La4Co2Cu (Cmcm)
functional: r2SCAN meta-GGA
absorption cross section per unit volume of a small sphere in water from 400 to 700 nm: 16 μm²/μm³
absorption cross section per unit volume of a small sphere in water from 700 to 1350 nm: 4.2 μm²/μm³

YRh8P2 (C2/m, no. 12)
functional: r2SCAN meta-GGA
absorption cross section per unit volume of a small sphere in water from 400 to 700 nm: 14 μm²/μm³
absorption cross section per unit volume of a small sphere in water from 700 to 1350 nm: 3.1 μm²/μm³

In5Sn2Bi4 (P2/m, no. 10)
functional: r2SCAN+rVV10
absorption cross section per unit volume of a small sphere in water from 400 to 700 nm: 9.6 μm²/μm³
absorption cross section per unit volume of a small sphere in water from 700 to 1350 nm: 2.4 μm²/μm³

NiZr2Te4 (Cm)
functional: r2SCAN+rVV10
absorption cross section per unit volume of a small sphere in water from 400 to 700 nm: 13 μm²/μm³
absorption cross section per unit volume of a small sphere in water from 700 to 1350 nm: 5.9 μm²/μm³

Ni5B2 (C2/c, no. 15)
functional: r2SCAN meta-GGA
absorption cross section per unit volume of a small sphere in water from 400 to 700 nm: 20 μm²/μm³
absorption cross section per unit volume of a small sphere in water from 700 to 1350 nm: 4.5 μm²/μm³

Cr2CoNi (Pmmm)
functional: r2SCAN meta-GGA
absorption cross section per unit volume of a small sphere in water from 400 to 700 nm: 7.4 μm²/μm³
absorption cross section per unit volume of a small sphere in water from 700 to 1350 nm: 4.1 μm²/μm³

BaNiAs2 (Cmcm, no. 63)
functional: r2SCAN meta-GGA
absorption cross section per unit volume of a small sphere in water from 400 to 700 nm: 20 μm²/μm³
absorption cross section per unit volume of a small sphere in water from 700 to 1350 nm: 8.0 μm²/μm³

Sn6SbSe3S2 (C2/m, no. 12)
functional: r2SCAN+rVV10
absorption cross section per unit volume of a small sphere in water from 400 to 700 nm: 9.5 μm²/μm³
absorption cross section per unit volume of a small sphere in water from 700 to 1350 nm: 3.2 μm²/μm³

Ag3Au3Zn2 (Cmcm, no. 63)
functional: r2SCAN meta-GGA
absorption cross section per unit volume of a small sphere in water from 400 to 700 nm: 28 μm²/μm³
absorption cross section per unit volume of a small sphere in water from 700 to 1350 nm: 1.6 μm²/μm³

HfTi5Ru6 (Immm)
functional: r2SCAN meta-GGA
absorption cross section per unit volume of a small sphere in water from 400 to 700 nm: 6.8 μm²/μm³
absorption cross section per unit volume of a small sphere in water from 700 to 1350 nm: 3.0 μm²/μm³

Sc6Ge2As3Te (C2/m, no. 12)
functional: r2SCAN meta-GGA
absorption cross section per unit volume of a small sphere in water from 400 to 700 nm: 13 μm²/μm³
absorption cross section per unit volume of a small sphere in water from 700 to 1350 nm: 7.6 μm²/μm³

Sc4Pd3Pt (R-3m, no. 166)
functional: r2SCAN meta-GGA
absorption cross section per unit volume of a small sphere in water from 400 to 700 nm: 32 μm²/μm³
absorption cross section per unit volume of a small sphere in water from 700 to 1350 nm: 6.1 μm²/μm³